Simulation summary

Ni4As3Se5 (R3)
functional: r²SCAN
volume of the conventional unit cell (hexagonal axes): 610.9 Å³
number of formula units Z: 3
volume per atom: 16.97 Å³

Ba2ClF3 (P-3m1)
functional: r²SCAN
volume of the conventional unit cell: 125.0 Å³
number of atoms in the cell: 6

InScSe2 (R3m)
functional: r2SCAN+rVV10
volume of the conventional unit cell (hexagonal axes): 300.7 Å³
number of formula units Z: 3

BiIn2FeO6 (R3)
functional: r2SCANh
remark: not the ground state
volume of the conventional unit cell (hexagonal axes): 384.4 Å³
number of formula units Z: 3

Sr3(SO4)2(TeO3) (P1)
functional: r²SCAN
volume of the conventional unit cell (Z = 1): 315.2 Å³

CdZn3Sr2O6 (C2)
functional: SevenNet-l3i5 (machine-learned potential)
volume of the conventional unit cell (24 atoms): 326.3 Å³
volume per atom: 13.60 Å³

RhPdAs (P4/nmm)
functional: r2SCAN+D3(BJ)-ATM
volume of the conventional unit cell: 92.29 Å³
number of formula units Z: 2

Cu6AsN (Fm-3m)
functional: TPSSh
volume of the conventional unit cell (32 atoms): 585.3 Å³
volume per atom: 18.29 Å³

InNi6Te2 (I4mm)
functional: r2SCAN+rVV10
volume of the conventional unit cell (Z = 2): 268.4 Å³

NbTiSi4 (Amm2)
functional: PET-OMAD-S (machine-learned potential)
volume of the conventional unit cell (Z = 2): 171.0 Å³

Al3Co4W (I4/mmm)
functional: r²SCAN
volume of the conventional unit cell (Z = 2): 192.7 Å³

Zn4CoY (F-43m)
functional: rSCAN
volume of the conventional unit cell: 365.2 Å³
number of formula units Z: 4

B20 nickel monosilicide (P213)
functional: PBEsol
volume of the conventional unit cell (8 atoms): 89.20 Å³

Al2YN3 (C2/c)
functional: PET-OMat-S (machine-learned potential)
volume of the conventional unit cell: 261.6 Å³
number of formula units Z: 4

ScAlGe (Cmcm)
functional: PBEsol
volume of the conventional unit cell (Z = 4): 210.7 Å³

LiCdInSe3 (Cm)
functional: MACE-MPA-0 (machine-learned potential)
volume of the conventional unit cell: 335.4 Å³
number of atoms in the cell: 12
volume per atom: 27.95 Å³